Computed values

crystal & symmetry & functional & remark & result \\
\hline
MnNi5Sn2N2 & I4/mmm & DFT-r2SCAN & another spin order may be lower & net magnetic moment 2.94 μB per formula unit \\
NpO2F2 & R-3m & LDA+U & other calculations of this phase find no net moment & net magnetic moment 1.0 μB/formula unit \\